Calculated properties

Li2SrGeS4 [I-42m], Co on Li's site by r2SCAN with HSE06 band edges => unpaired electrons (charge +2) 2, unpaired electrons (charge +1) 3, unpaired electrons (charge 0) 2
GaCrGeO6 [P42nm], at 600 K by r2SCAN+U => frequency below which heat is carried (50%) 104 cm-1, frequency below which heat is carried (90%) 269 cm-1
LaMn3O12Ti4 [Im-3, #204] by r2SCAN+U => absorption of a small sphere in water (400 to 700 nm) 6.0 μm²/μm³, absorption of a small sphere in water (700 to 1350 nm) 1.7 μm²/μm³
Al2As3K3O12 [Pna21, #33] by r2SCAN meta-GGA => mean Bader basin volume (K) 20.9 Å³, mean Bader basin volume (Al) 3.6 Å³, mean Bader basin volume (As) 8.0 Å³, mean Bader basin volume (O) 19.1 Å³
Hf2NbS10Zr2 [P3m1, #156], ε_biax = +0.5% in the (0001) plane by HSE06+D3(BJ) => calculated band gap 0.00 eV
AlF5Mg [C2/c, #15] by r2SCAN meta-GGA => elastic constant (C46) 9.3 GPa
CaRh2GaSi [I4mm] by r2SCAN meta-GGA => plasma frequency 4.55 eV, rms Fermi velocity 6.05 ×10⁵ m/s, resistivity times mean free path 14.7 ×10⁻¹⁶ Ω m², lowest plasma frequency 4.05 eV, highest plasma frequency 5.43 eV, resistivity times mean free path along best axis 11.3 ×10⁻¹⁶ Ω m²
COTi4 [I41md, #109] by r2SCAN meta-GGA => phonon energy below which half of the resistivity at 77 K lies 24 meV
boron nitride [F-43m, #216], conduction electrons by HSE06+SOC => Seebeck coefficient at 900 K (doping 1e+18 per cm³) -616 μV/K, Seebeck coefficient at 900 K (doping 1e+19 per cm³) -418 μV/K, Seebeck coefficient at 900 K (doping 1e+20 per cm³) -226 μV/K, Seebeck coefficient at 900 K (doping 1e+21 per cm³) -76 μV/K
antifluorite dimagnesium stannide [Fm-3m, #225], conduction electrons by r2SCAN+SOC (remark: The undoped crystal's own electrons and holes change the coefficient by 10 μV/K or more up to 10¹⁹ per cm³ at 300 K, up to 10²⁰ at 600 K and up to 10²⁰ at 900 K, and the second set's often at heavier doping and lower temperature too. Those values hang on the gap, and on giving electrons and holes the same relaxation time. r2SCAN usually makes a gap too narrow. HSE06 gives these bands a gap of 0.03 eV) => highest power factor over relaxation time (300 K) 18 ×10¹⁰ W/(m K² s), highest power factor over relaxation time (600 K) 63 ×10¹⁰ W/(m K² s), highest power factor over relaxation time (900 K) 120 ×10¹⁰ W/(m K² s)
Fm-3m LaMg3(100) on Pnma Ba3GeO(010) by r2SCAN+rVV10 (remark: this method failed a lab check: work of separation) => work of separation 1.06 J/m²
AcNaPb2SSe3 [Immm, #71] by DFT (PBEsol) => hole mass (harmonic mean over directions) 0.124 m_e, shear modulus (Hill average) 25.27 GPa, Young's modulus (Hill average) 64.89 GPa, highest zone-centre vibration of the computed cell 188.7 cm⁻¹, energy of mixing from NaAcPb2S4 and NaAcPb2Se4 in the I4/mmm structure 1.261 meV/atom, Poisson's ratio (Hill average) 0.284